Calculated properties

C12H11N5O2S (P-1); r2SCAN+rVV10; theoretical band gap Eg 2.9 eV
barium palladium germanide (BaPdGe) (P213); G₀W₀@r2SCAN; G0W0 quasiparticle lifetime of electrons 2 eV above the Fermi level 6.2 fs; inelastic mean free path of electrons at 2 eV from one-shot GW 2.0 nm; inelastic mean free path of electrons at 5 eV from one-shot GW 0.5 nm; inelastic lifetime τ of 2 eV holes in the G0W0 approximation 5.2 fs; inelastic scattering length of holes at 2 eV in the G0W0 approximation 1.1 nm
ordered Ba0.5Sr0.5Te (P4/mmm), 600 K; r2SCAN+rVV10; phonon frequency below which 50% of the heat is carried 49 1/cm; phonon frequency below which 90% of the heat is carried 78 1/cm
Cd4SSeTe2 (Pmm2); GGA-PBEsol; theoretical band gap Eg 0.0 eV
bismuth ruthenium titanium oxide (Bi3RuTi2O9) (C2/m); BEEF-vdW (remark: doubtful: it includes the strain energy of another functional's geometry); E_form -1.6 eV/atom
Cs3NaZn2Cl8 (P-3m1); r2SCAN+rVV10; electron effective mass m* 0.44 m₀
a-LaAlO (atomic ratio La:Al:O = 20:20:60), fluorine-on-oxygen substitution, averaged over sites; HSE (remark: this method missed its lab check; a learned potential made the glass; only 1 of 6 sites gave a value); vertical defect level above Ev, charge state 0 to -1 5.58 eV; Ec − E_vert(0→-1) -0.29 eV
Tl2SrFeCl6 (P21/c); r2SCAN+U+rVV10; electron occupation of the 6s subshell per thallium atom 2.0; occupied Tl 6s band center relative to the valence band maximum -3.46 eV; electron occupation of the 6p subshell per thallium atom 0.8; electron occupation of the 3d subshell per iron atom 6.2; occupied Fe 3d band center relative to the valence band maximum -3.58 eV; electron occupation of the 3p subshell per chlorine atom 5.6
ordered CdSe0.25S0.75 (R3m), interstitial sulfur; HSE; (+2/+1) charge transition level above the VBM 0.21 eV; (+2/+1) charge transition level below the CBM 1.50 eV; (+1/0) charge transition level above the VBM 0.23 eV; (+1/0) charge transition level below the CBM 1.48 eV
rubidium scandium oxide (Rb3ScO3) (C2/m); r²SCAN; average QTAIM charge of Rb 0.81 e; average QTAIM charge of Sc 1.91 e; average QTAIM charge of O -1.45 e
Ba3MoN4 (Pbca); a photovoltaic cell's simulation (drift-diffusion, with HSE06's gap and AMSET on r2SCAN's bands); monochromatic cell efficiency η at 405 nm 47.0 %; FF under 405 nm laser irradiation 70 %; Isc per watt of incident laser power at 405 nm 305 mA/W; open-circuit voltage under 405 nm laser illumination 2.21 V
La2ScZrPt2 (Ibam); r²SCAN; ε″ (interband, 0.5 eV) 53; ε″ (interband, 0.75 eV) 21; ε″ (interband, 1 eV) 13; ε″ (interband, 1.25 eV) 18; ε″ (interband, 1.5 eV) 20; ε″ (interband, 2 eV) 18
hexagonal InGaO3 (P63/mmc), silicon-on-gallium substitution; HSE; (+1/0) charge transition level above the VBM 3.25 eV; (+1/0) charge transition level below the CBM 0.02 eV
sodium osmium oxide (Na4OsO5) (I4); r²SCAN; effective DOS Nv (T = 300 K) 2.3e+20 cm^-3; spacing between the uppermost valence band and the next one of like spin 0.00 eV; energy separation between the spin-up and spin-down valence-band maxima 1.68 eV
Rb2Mg2SeS2 (C2/m); r2SCAN+rVV10; m*h,b 0.48 m₀; hole effective mass at 11° from the a axis 19 m₀; effective hole mass along a direction tilted 11° from the normal to the a–b plane 31 m₀
ordered Hg0.25Zn0.75S (Pmn21); r2SCAN + SOC; a-axis electrical conductivity per relaxation time σ/τ of the undoped material at 900 K 0.00010 ×10¹⁸ per Ω m s; undoped conductivity σ along lattice vector b divided by scattering time τ at 900 K 9.2e-05 ×10¹⁸ per Ω m s; σc/τ (undoped, 900 K) 0.00011 ×10¹⁸ per Ω m s